1. CaAl2O4-II: DFT (r2SCAN) 44 component of the elastic stiffness tensor in Voigt notation 43.2 GPa, 55 component of the elastic stiffness tensor in Voigt notation 54.7 GPa, 66 component of the elastic stiffness tensor in Voigt notation 46.0 GPa, 15 component of the elastic stiffness tensor in Voigt notation 0.7 GPa, 25 component of the elastic stiffness tensor in Voigt notation -7.9 GPa, 35 component of the elastic stiffness tensor in Voigt notation 10.6 GPa
2. HfV2MoO10 (No. 31): hybrid DFT (HSE06) theoretical VBM–CBM gap 3.4 eV
3. CdZn3Te4 (No. 215), Vac_{Te}, at the chemical potential limit most favorable to the defect: r2SCAN+rVV10 with HSE06 band edges energy of formation for net charge -4 with the electron chemical potential at the VBM 10.18 eV
4. NaAuF6 (R-3): RS-DDH theoretical min. direct gap 6.270 eV
5. Bi0.25Sc0.75FeO3 (No. 161), random solid solution: r2SCAN+U formation energy per atom -2.4 eV/atom
6. CaAu2F8 (No. 124), for T = 300 K: DFT (r2SCAN) median MFP of heat-carrying phonons 15 nm, median group velocity of heat-carrying phonons 1.6 km/s, median phonon scattering time for heat-carrying modes 10 ps
7. Ce6Mg23P (No. 225): DFT (r2SCAN) 11 component of the elastic stiffness tensor in Voigt notation 64.3 GPa, 12 component of the elastic stiffness tensor in Voigt notation 27.8 GPa, 44 component of the elastic stiffness tensor in Voigt notation 31.7 GPa
8. Sr2WN3 (No. 2): r2SCAN + spin-orbit coupling spin-splitting energy ΔE (VB) 0.00 meV, valence-band spin-splitting coefficient α 0.00 eV Å, energy separation of the spin-split conduction bands 0.00 meV, coefficient α of the linear-in-k spin splitting in the conduction band 0.00 eV Å
9. CaSc2Se4 (No. 10), for T = 300 K: r2SCAN+rVV10 median v_g (heat carriers, highest-κ direction) 1.8 km/s, median lifetime of the phonons responsible for heat conduction along the easiest heat-flow direction 10 ps
10. CdSb-type ZnSb: r2SCAN + spin-orbit coupling (remark: The undoped crystal's own electrons and holes change the coefficient by 10 μV/K or more up to 10¹⁹ per cm³ at 600 K and up to 10¹⁹ at 900 K, and the second set's often at heavier doping and lower temperature too. Those values, of which some even have their sign reversed, hang on the gap, and on giving electrons and holes the same relaxation time. r2SCAN usually makes a gap too narrow. HSE06 gives these bands a gap of 0.57 eV) intrinsic a-axis conductivity per unit relaxation time (σ_a/τ) at T = 300 K 0.0035 ×10¹⁸ per Ω m s, intrinsic a-axis conductivity per unit relaxation time (σ_a/τ) at T = 600 K 0.25 ×10¹⁸ per Ω m s, intrinsic a-axis conductivity per unit relaxation time (σ_a/τ) at T = 900 K 1.3 ×10¹⁸ per Ω m s, undoped electrical conductivity over relaxation time along the b axis at 300 K 0.0031 ×10¹⁸ per Ω m s, undoped electrical conductivity over relaxation time along the b axis at 600 K 0.23 ×10¹⁸ per Ω m s, undoped electrical conductivity over relaxation time along the b axis at 900 K 1.3 ×10¹⁸ per Ω m s
11. tuite (Ca3(PO4)2): r2SCAN with HSE06 band edges p-type doping limit above the VBM 1.55 eV, depth of the n-type pinning level below E_C 3.05 eV
12. KPbMnBr6 (P-31c): r2SCAN+U+rVV10 average volume per atom 34 Å³ per atom
13. CoS2O6F2 (No. 147): r2SCAN+U+rVV10 magnetisation μ_0M 0.25 T
14. LaIr4B4 (No. 86): HSE06 + spin-orbit coupling intrinsic σ/τ at 300 K 120 ×10¹⁸ per Ω m s, intrinsic σ/τ at 600 K 110 ×10¹⁸ per Ω m s, intrinsic σ/τ at 900 K 110 ×10¹⁸ per Ω m s
15. gamma-Cu3Sn (Fm-3m), at 12 GPa: DFT-PBEsol density of states within about 0.2 eV of the Fermi energy 0.197 states/eV per atom, ⟨v_F⟩ 12.93 10⁵ m/s
16. AgGaSnS4 (I-4): DFT-PBEsol elastic stiffness constant C13 30.49 GPa, elastic stiffness constant C33 51.61 GPa, elastic stiffness constant C44 25.93 GPa, ν_H 0.282, v_L (polycrystal) 3.622 km/s, speed of sound (shear waves, polycrystal) 1.995 km/s
17. Ti5Ir (No. 123): BLYP density of states within about 0.2 eV of the Fermi energy 1.272 states/eV per atom
18. Ni9IrZn2 (No. 123), 193Ir nuclear gamma resonance (NGR) spectrum: DFT (r2SCAN) Ir Mössbauer isomer shift with respect to iridium metal 0.87 mm/s
19. FeSe2O5 (Pbcn): r2SCAN+U E_hull 32 meV/atom, theoretical density 4.39 g/cm^3
20. tetragonal LiBO2, C_{O}: DD-RSH-CAM transition level (4+/2+) above E_v 3.08 eV, transition level (4+/2+) below E_c 8.61 eV, double donor level (2+/+) above E_v 3.94 eV, double donor level (2+/+) below E_c 7.75 eV, double acceptor level (-/2-) above E_v 7.96 eV, double acceptor level (-/2-) below E_c 3.73 eV
21. LiCuThSe3 (No. 63): DFT (r2SCAN) effective mass of holes in the a direction 0.56 m_e, c-axis hole effective mass 2.5 m_e, hole eff. mass (b direction) 2.9 m_e
22. Pd2Si0.238As0.762 (P-62m), random alloy: DFT (r2SCAN) formation energy per atom -0.4 eV/atom
23. Ni2V2O7 (No. 12): r2SCAN+U magnitude of C_Q(V) 8.64 MHz, highest-frequency V NQR line 1.85 MHz
24. SrGa2Ge2O8 (No. 14), Li_{Sr}: r2SCAN with HSE06 band edges photoluminescence linewidth at 300 K for recombination of a conduction-band electron with the defect in charge state 0 0.70 eV